Calculated properties

PuTh2Ca3As6 (space group No. 12) by r²SCAN+rVV10 => Pu–As nearest-neighbor distance 2.91 angstrom, Th–As nearest-neighbor distance 2.97 angstrom, Ca–As nearest-neighbor distance 3.01 angstrom